DFT results

## Rb3VTeSe3 (R3m)
r²SCAN+rVV10 results
effective mass of electrons in the (001) plane: 1.8 m0
electron m* (∥ c): 1.4 m0

## monoclinic Ti<sub>3</sub>Nb<sub>2</sub>AlRu<sub>6</sub> (C2/m, No. 12)
GAM results
density of states within about 0.4 eV of the Fermi energy: 0.424 states/eV per atom
E<sub>mix</sub> (ref. TiNbRu<sub>2</sub> and TiAlRu<sub>2</sub>, both P4/mmm): -58.84 meV per atom

## platinum manganese (110)/copper(I) sulfide (100)
r²SCAN+rVV10 results
d<sub>min</sub> (film–substrate): 2.38 Å
interface dipole Δ: -0.77 eV

## rhombohedral BaNiMo<sub>2</sub>O<sub>8</sub> (R-3, No. 148)
r²SCAN+U results
average on-site plus induced spin moment μ<sub>s</sub> per Ni: 2 μ_B

## trigonal La<sub>6</sub>Al<sub>2</sub>GeS<sub>14</sub> (P3, No. 143)
r²SCAN results
energy offset between the first and second valence bands: 0.05 eV

## CaIBr (P21/m)
r²SCAN+rVV10 results
in-plane electron mass: 0.71 m0
electron DOS effective mass: 1.5 m0
effective conduction band density of states (300 K): 4.5e+19 cm^-3
CB1–CB2 separation: 0.00 eV
hole mass: 1.2 m0
in-plane hole effective mass m*<sub>h</sub>,∥: 2.3 m0

## triclinic Ca<sub>4</sub>HfN<sub>4</sub> (P-1, No. 2)
r²SCAN results
convex hull distance ΔE<sub>hull</sub>: 0.0 meV per atom
cohesive energy of the solid: 5.11 eV atom⁻¹
density ρ: 4.34 g/cc
ΔH<sub>f</sub> (incl. SOC): -1.353 eV atom⁻¹

## cubic Y<sub>4</sub>Po<sub>3</sub>Te (Pm-3m, No. 221)
HSE06 results
volume: 30.8 Å³/atom

## zinc blende ZnTe, Cl<sub>Te</sub>-Cl<sub>Te</sub> complex
HSE06 results
remark: the host may rearrange around Cl_Te–Cl_Te(0)
E<sub>bind</sub> (positive if bound) for neutral defects: 1.71 eV

## trigonal Ra<sub>3</sub>CdGe<sub>2</sub>O<sub>8</sub> (P-3m1, No. 164)
r²SCAN shifted to the HSE06 gap results
ordinary index n<sub>o</sub> at 589 nm (E ⊥ c): 1.88
n (E ∥ c, λ = 589 nm): 1.93

## orthorhombic BaZr<sub>2</sub>O<sub>5</sub> (Cmmm, No. 65)
r²SCAN results
volume: 14.4 Å³/atom

## triclinic C<sub>11</sub>H<sub>10</sub>N<sub>2</sub> (P-1, No. 2)
r²SCAN+rVV10 results
elastic stiffness constant C<sub>24</sub>: -0.8 GPa
elastic stiffness constant C<sub>25</sub>: 0.0 GPa
elastic stiffness constant C<sub>26</sub>: -9.1 GPa
elastic stiffness constant C<sub>34</sub>: -2.5 GPa
elastic stiffness constant C<sub>35</sub>: 4.0 GPa
elastic stiffness constant C<sub>36</sub>: 0.0 GPa

## trigonal NaHf<sub>2</sub>N<sub>3</sub> (P-3m1, No. 164), under biaxial strain of +1% in the (0001) plane, other dimensions fixed
GGA-PBEsol results
calculated smallest valence-to-conduction band gap at the same k-point: 2.561 eV

## V2O5 (Pnma), V vacancy, site 4c at 0.37 0.25 0.02, in equilibrium with the phases into which the crystal would decompose
r²SCAN+rVV10 with HSE06 band edges results
remark: further charges may be stable
formation energy with the Fermi level at midgap: 4.86 eV

## rhombohedral SrPd<sub>6</sub>Ga<sub>12</sub> (R-3m, No. 166)
r²SCAN results
strontium 4d density of states at the Fermi energy per eV per strontium atom: 0.14
palladium 4d density of states at the Fermi energy per eV per palladium atom: 0.12
gallium 4s density of states at the Fermi energy per eV per gallium atom: 0.063
gallium 4p density of states at the Fermi energy per eV per gallium atom: 0.18

## triclinic Na<sub>2</sub>CuHgF<sub>8</sub> (P-1, No. 2)
r²SCAN results
hole effective density of states (Nv) at 300 K: 1.4e+21 cm^-3
splitting between the top valence band and the next same-spin band: 0.78 eV
energy distance to the opposite-spin VBM: 0.79 eV